{"compound": "trigonal CaMg2Sb2 (0001)/tetragonal CaO2 (001)", "method": "r2SCAN+rVV10 with HSE06 band edges", "hole barrier from CaMg2Sb2 into CaO2 [eV]": 2.66, "electron barrier from CaO2 into CaMg2Sb2 [eV]": -1.28}
{"compound": "InSe (0001) [P6_3/mmc]/monoclinic Y2SiO5 (10-1)", "method": "r2SCAN+rVV10 with HSE06 band edges", "hole barrier from InSe into Y2SiO5 [eV]": 2.02, "electron barrier from Y2SiO5 into InSe [eV]": -3.42}
{"compound": "tetragonal Pb2ZrTiO6 (100) [perovskite (110)]/cubic CdTe (110)", "method": "r2SCAN+rVV10 with HSE06 band edges", "hole barrier from Pb2ZrTiO6 into CdTe [eV]": -1.60}
{"compound": "I-42d AgGaTe2(103) on I-42d CuAlTe2(103), fit 2", "method": "HSE06 hybrid DFT", "remark": "not checked against measurements", "hole barrier from AgGaTe2 into CuAlTe2 [eV]": 0.06, "electron barrier from CuAlTe2 into AgGaTe2 [eV]": -0.98}
{"compound": "rhombohedral Sr2NBr (10-11)/hexagonal MoTe2 (0001), coincidence cell 2", "method": "r2SCAN+rVV10 with HSE06 band edges", "hole barrier from Sr2NBr into MoTe2 [eV]": 0.351, "electron barrier from MoTe2 into Sr2NBr [eV]": 2.02}
{"compound": "cubic GaAs (110)/cubic CeO2 (110)", "method": "r2SCAN+rVV10 with HSE06 band edges", "hole barrier from GaAs into CeO2 [eV]": 2.59, "electron barrier from CeO2 into GaAs [eV]": 0.414}
{"compound": "tetragonal AgInSe2 (110)/trigonal La2O2Se (0001)", "method": "r2SCAN+rVV10 with HSE06 band edges", "hole barrier from AgInSe2 into La2O2Se [eV]": 0.214, "electron barrier from La2O2Se into AgInSe2 [eV]": -2.16}
{"compound": "cubic K2O (111)/cubic Si (100), coincidence cell 3", "method": "r2SCAN+rVV10 with HSE06 band edges", "hole barrier from K2O into Si [eV]": -2.43, "electron barrier from Si into K2O [eV]": -0.329}
{"compound": "monoclinic LuNbO4 (010)/tetragonal HfO2 (001)", "method": "r2SCAN+rVV10 with HSE06 band edges", "hole barrier from LuNbO4 into HfO2 [eV]": 0.194, "electron barrier from HfO2 into LuNbO4 [eV]": -0.907}
{"compound": "cubic MgAl2O4 (100)/rock-salt MgO (100)", "method": "r2SCAN+rVV10 with HSE06 band edges", "hole barrier from MgAl2O4 into MgO [eV]": -1.60, "electron barrier from MgO into MgAl2O4 [eV]": -1.02}
{"compound": "cubic SrN2O6 (111)/InSe (0001) [P-6m2]", "method": "r2SCAN+rVV10 with HSE06 band edges", "hole barrier from SrN2O6 into InSe [eV]": -4.22, "electron barrier from InSe into SrN2O6 [eV]": 0.46}
{"compound": "Fm-3m K2S(110) on R-3m CaCN2(01-12)", "method": "r2SCAN+rVV10 with HSE06 band edges", "hole barrier from K2S into CaCN2 [eV]": 0.15, "electron barrier from CaCN2 into K2S [eV]": -1.35}
{"compound": "tetragonal InGaAs2 (112) [zincblende (110)]/tetragonal CuInSe2 (110), coincidence cell 2", "method": "r2SCAN+rVV10 with HSE06 band edges", "remark": "not checked against measurements", "hole barrier from InGaAs2 into CuInSe2 [eV]": 0.35, "electron barrier from CuInSe2 into InGaAs2 [eV]": 0.17}
{"compound": "hexagonal Ba4Ta2O9 (0001)/orthorhombic CsO (011)", "method": "r2SCAN+rVV10 with HSE06 band edges", "hole barrier from Ba4Ta2O9 into CsO [eV]": -1.16, "electron barrier from CsO into Ba4Ta2O9 [eV]": 1.21}
{"compound": "P-3m1 SrMg2Bi2(0001) on Fm-3m GeTe(111)", "method": "r2SCAN+rVV10 with HSE06 band edges", "hole barrier from SrMg2Bi2 into GeTe [eV]": 0.151, "electron barrier from GeTe into SrMg2Bi2 [eV]": 0.434}
{"compound": "R3m InSe(0001) on Pmc21 AlInN2(110) [wurtzite (10-10)]", "method": "r2SCAN+rVV10 with HSE06 band edges", "hole barrier from InSe into AlInN2 [eV]": 0.16, "electron barrier from AlInN2 into InSe [eV]": -1.23}
{"compound": "hexagonal Sc2O2S (0001)/tetragonal SnO2 (110)", "method": "r2SCAN+rVV10 with HSE06 band edges", "hole barrier from Sc2O2S into SnO2 [eV]": 2.70, "electron barrier from SnO2 into Sc2O2S [eV]": 3.09}
{"compound": "trigonal Te (10-10)/rhombohedral RbSmSe2 (10-14)", "method": "r2SCAN+rVV10 with HSE06 band edges", "remark": "4f levels left out", "hole barrier from Te into RbSmSe2 [eV]": 0.92, "electron barrier from RbSmSe2 into Te [eV]": -1.18}
{"compound": "orthorhombic Si2N2O (100)/ilmenite-type CaSnO3 (0001)", "method": "r2SCAN+rVV10 with HSE06 band edges", "hole barrier from Si2N2O into CaSnO3 [eV]": -2.72, "electron barrier from CaSnO3 into Si2N2O [eV]": -0.873}
{"compound": "trigonal HfS2 (0001)/tetragonal SnO (001)", "method": "r2SCAN+rVV10 with HSE06 band edges", "hole barrier from HfS2 into SnO [eV]": -1.65, "electron barrier from SnO into HfS2 [eV]": -0.0418}
{"compound": "P63/mmc WSe2(0001) on P3121 Se(10-10)", "method": "r2SCAN+rVV10 with HSE06 band edges", "hole barrier from WSe2 into Se [eV]": 0.262, "electron barrier from Se into WSe2 [eV]": 0.102}
{"compound": "P-43m Cu3TaSe4(110) on F-43m InSb(110)", "method": "r2SCAN+rVV10 with HSE06 band edges", "hole barrier from Cu3TaSe4 into InSb [eV]": -0.88, "electron barrier from InSb into Cu3TaSe4 [eV]": 1.43}
{"compound": "orthorhombic InS (010)/chalcopyrite-type CuPN2 (100)", "method": "r2SCAN+rVV10 with HSE06 band edges", "hole barrier from InS into CuPN2 [eV]": 0.54, "electron barrier from CuPN2 into InS [eV]": -0.86}
{"compound": "orthorhombic LaAsTe (101)/orthorhombic SiS2 (010)", "method": "r2SCAN+rVV10 with HSE06 band edges", "hole barrier from LaAsTe into SiS2 [eV]": 3.01, "electron barrier from SiS2 into LaAsTe [eV]": -0.410}